Within r²SCAN+SOC, electrons in the conduction band of Au2Ba4AsP (P2/m, monoclinic) (remark: The undoped crystal's own electrons and holes change the coefficient by 10 μV/K or more up to 10¹⁸ per cm³ at 600 K and up to 10¹⁹ at 900 K, and the second set's often at heavier doping and lower temperature too. Those values hang on the gap, and on giving electrons and holes the same relaxation time. r2SCAN usually makes a gap too narrow. HSE06 gives these bands a gap of 0.93 eV) is found to have a Seebeck coefficient at 600 K (doping 1e+18 per cm³) of -528 μV/K, a Seebeck coefficient at 600 K (doping 1e+19 per cm³) of -348 μV/K, a Seebeck coefficient at 600 K (doping 1e+20 per cm³) of -171 μV/K and a Seebeck coefficient at 600 K (doping 1e+21 per cm³) of -56 μV/K.
Within r²SCAN+SOC, electrons in the conduction band of yttrium pentaphosphide (P21/m, monoclinic) (remark: The undoped crystal's own electrons and holes change the coefficient by 10 μV/K or more up to 10¹⁹ per cm³ at 600 K and up to 10¹⁹ at 900 K, and the second set's often at heavier doping and lower temperature too. Those values hang on the gap, and on giving electrons and holes the same relaxation time. r2SCAN usually makes a gap too narrow. HSE06 gives these bands a gap of 0.70 eV) is found to have a Seebeck coefficient at 600 K (doping 1e+18 per cm³) of -207 μV/K, a Seebeck coefficient at 600 K (doping 1e+19 per cm³) of -298 μV/K and a Seebeck coefficient at 600 K (doping 1e+20 per cm³) of -136 μV/K.
Within r²SCAN+SOC, electrons in the conduction band of β-LiAsSe2 (remark: The undoped crystal's own electrons and holes change the coefficient by 10 μV/K or more up to 10¹⁸ per cm³ at 900 K, and the second set's often at heavier doping and lower temperature too. Those values hang on the gap, and on giving electrons and holes the same relaxation time. r2SCAN usually makes a gap too narrow. HSE06 gives these bands a gap of 1.21 eV) is found to have a Seebeck coefficient at 600 K (doping 1e+18 per cm³) of -590 μV/K, a Seebeck coefficient at 600 K (doping 1e+19 per cm³) of -393 μV/K, a Seebeck coefficient at 600 K (doping 1e+20 per cm³) of -199 μV/K and a Seebeck coefficient at 600 K (doping 1e+21 per cm³) of -59 μV/K.
Within HSE06+SOC, electrons in the conduction band of strontium hexafluorogermanate (R-3, rhombohedral) is found to have a Seebeck coefficient at 600 K (doping 1e+18 per cm³) of -520 μV/K, a Seebeck coefficient at 600 K (doping 1e+19 per cm³) of -324 μV/K and a Seebeck coefficient at 600 K (doping 1e+20 per cm³) of -144 μV/K.
Free holes in aluminum niobate (P2/c, monoclinic) was studied in HSE06+SOC, where its Seebeck coefficient at 600 K (doping 1e+18 per cm³) equals 792 μV/K, its Seebeck coefficient at 600 K (doping 1e+19 per cm³) equals 593 μV/K, its Seebeck coefficient at 600 K (doping 1e+20 per cm³) equals 396 μV/K and its Seebeck coefficient at 600 K (doping 1e+21 per cm³) equals 208 μV/K.
Free holes in TiBa2Se3S (Immm, orthorhombic) was studied in r²SCAN+SOC (remark: The undoped crystal's own electrons and holes change the coefficient by 10 μV/K or more up to 10²⁰ per cm³ at 300 K, up to 10²⁰ at 600 K and up to 10²¹ at 900 K, and the second set's often at heavier doping and lower temperature too. Those values, of which some even have their sign reversed, hang on the gap, and on giving electrons and holes the same relaxation time. r2SCAN usually makes a gap too narrow. HSE06 gives these bands a gap of 0.36 eV), where its Seebeck coefficient at 600 K (doping 1e+18 per cm³) equals -26 μV/K, its Seebeck coefficient at 600 K (doping 1e+19 per cm³) equals -17 μV/K, its Seebeck coefficient at 600 K (doping 1e+20 per cm³) equals 81 μV/K and its Seebeck coefficient at 600 K (doping 1e+21 per cm³) equals 108 μV/K.
Free holes in chromium trioxide (Ama2, orthorhombic) was studied in HSE06+SOC, where its Seebeck coefficient at 600 K (doping 1e+18 per cm³) equals 802 μV/K, its Seebeck coefficient at 600 K (doping 1e+19 per cm³) equals 603 μV/K, its Seebeck coefficient at 600 K (doping 1e+20 per cm³) equals 405 μV/K and its Seebeck coefficient at 600 K (doping 1e+21 per cm³) equals 209 μV/K.
Within HSE06+SOC, free holes in Bi2Sr4O (P21/m, monoclinic) is found to have a Seebeck coefficient at 600 K (doping 1e+18 per cm³) of -32 μV/K, a Seebeck coefficient at 600 K (doping 1e+19 per cm³) of 243 μV/K, a Seebeck coefficient at 600 K (doping 1e+20 per cm³) of 145 μV/K and a Seebeck coefficient at 600 K (doping 1e+21 per cm³) of 47 μV/K.